crystal  space group  case  method  result
(0001) SmPdP surface  P6₃/mmc  outermost layer a half layer of Sm, subsurface PdP  r²SCAN  outward displacement of the outermost Sm atoms relative to the slab centre -0.38 Å
Mg₅Pd₄Ag  P4/mmm  -  r²SCAN  volume-specific absorption cross-section σ_abs/V of a small sphere in H₂O (400–700 nm) 31 μm²/μm³; volume-specific absorption cross-section σ_abs/V of a small sphere in H₂O (700–1350 nm) 1.8 μm²/μm³
Fe₃Ni₂Ir  Cmmm  -  r²SCAN  formation energy per atom -0.1 eV/atom
Pm3̄m YMg(110)/F4̄3m InAs(110) interface  -  -  r2SCAN+rVV10  minimum distance across the interface d_min 2.77 Å; interfacial dipole shift -0.41 eV
Sc₆Co₅Al  Immm  -  r²SCAN  volume 16 Å^3/atom
beta-BaHf(PO₄)₂  -  n-type carriers  r2SCAN+SOC  Seebeck coefficient at 600 K and a carrier concentration of 1e+18 cm⁻³ -565 uV/K; Seebeck coefficient at 600 K and a carrier concentration of 1e+19 cm⁻³ -368 uV/K; Seebeck coefficient at 600 K and a carrier concentration of 1e+20 cm⁻³ -183 uV/K; Seebeck coefficient at 600 K and a carrier concentration of 1e+21 cm⁻³ -46 uV/K
RbSnSbTe₃  P2₁/m  -  r2SCAN+rVV10  occupied Sb 5s band centre relative to the VBM -8.73 eV; antimony 5p occupation number per atom 2.6; tellurium 5s occupation number per atom 1.8; occupied Te 5s band centre relative to the VBM -11.02 eV; tellurium 5p occupation number per atom 4.5; occupied Te 5p band centre relative to the VBM -2.40 eV
BaTi2O5  C2  -  r²SCAN  orientation-averaged linear CTE (100 K) 5.7 10⁻⁶/K; orientation-averaged linear CTE (200 K) 8.9 10⁻⁶/K; orientation-averaged linear CTE (300 K) 10.2 10⁻⁶/K; orientation-averaged linear CTE (400 K) 10.9 10⁻⁶/K; orientation-averaged linear CTE (500 K) 11.3 10⁻⁶/K; orientation-averaged linear CTE (700 K) 11.6 10⁻⁶/K